Simulation summary

According to PBEsol, ordered Hf2Fe2AuRhAl0.5In1.5 (Fmm2) (remark: doubtful) has a V/N of 16.0 Å3/atom.
At the r²SCAN + SOC level, Rb2PtCl4 (P4/mmm) shows a VB spin splitting of 0.00 meV, a valence-band spin-splitting coefficient α of 0.00 eV Å, a conduction-band spin splitting of 0.00 meV and a linear spin-splitting coefficient of the conduction band of 0.00 eV Å.
At the r²SCAN + SOC level, Ba6TeSe3S2 (C2/m) shows an intrinsic carrier density at 900 K of 4.8e+14 cm⁻³.
At the r²SCAN+rVV10 level, C8H34Co4N4O18P6 (P-1) shows a rate of change of the band gap with pressure of -8.8 meV/GPa, a calculated band gap volume deformation potential of 0.17 eV, a calculated logarithmic volume derivative of the minimum direct bandgap of 0.14 eV, a normalized volume derivative of the magnetic moment, (V/M)(dM/dV) of 0.01 and a bulk modulus −V(∂P/∂V) of 19.1 GPa.
At the r²SCAN level, ordered TaPtSi0.25Ge0.75 (Pm) shows a mean interatomic distance between tantalum and its 15 nearest neighbouring atoms of 3.016 Å.
According to r²SCAN with HSE06 band edges, Dy substituting for Cd in AgCd2AlS4 (I-42m) (remark: 4f levels left out) has an E(+/0) - E_VBM of 2.43 eV and an E_CBM - E(+/0) of 0.04 eV.
According to r²SCAN, ZrFeNiAl (F-43m) has a Fermi-level DOS projected onto Zr 4d orbitals (per eV per Zr atom) of 0.42, a Fermi-level DOS projected onto Fe 3d orbitals (per eV per Fe atom) of 0.83, a Fermi-level DOS projected onto Ni 3d orbitals (per eV per Ni atom) of 0.44 and a Fermi-level DOS projected onto Al 3p orbitals (per eV per Al atom) of 0.27.
At the rVV10 level, AsSe5F (P1) shows a heat of formation of -0.35 eV/atom.